Computed values

According to r²SCAN, rhombohedral Ca₂BN₂Br (space group No. 166) has a nearest-neighbour B–N distance of 1.34 angstrom, a nearest-neighbour Ca–N distance of 2.36 angstrom and a nearest-neighbour Ca–Br distance of 3.12 angstrom.

According to r²SCAN, rhombohedral Sr₃Pd₇B₂ (space group No. 166) has a nearest-neighbour Pd–B distance of 2.16 angstrom, a shortest Pd–Pd bond length of 2.78 angstrom and a nearest-neighbour Sr–Pd distance of 3.16 angstrom.

According to r²SCAN, Pa4PuO10 (space group R-3m) has a nearest-neighbour Pa–O distance of 2.18 angstrom and a nearest-neighbour Pu–O distance of 2.42 angstrom.

At the r²SCAN level, nickel shows a shortest Ni–Ni bond length of 2.46 angstrom.

At the r2SCAN+rVV10 level, triclinic C₆H₈Br₂O₂S (space group No. 2) shows a nearest-neighbour C–H distance of 1.08 angstrom, a shortest C–C bond length of 1.35 angstrom, a nearest-neighbour O–S distance of 1.44 angstrom and a nearest-neighbour C–Br distance of 1.99 angstrom.

At the r²SCAN level, hexagonal URu₃B₂ (space group No. 191) shows a nearest-neighbour Ru–B distance of 2.17 angstrom and a shortest U–U bond length of 2.98 angstrom.

According to r²SCAN, ThPuS4 (space group P4/mmm) has a nearest-neighbour Pu–S distance of 2.83 angstrom and a nearest-neighbour Th–S distance of 2.88 angstrom.

According to r²SCAN, orthorhombic CuGa₄ (space group No. 65) has a nearest-neighbour Cu–Ga distance of 2.54 angstrom.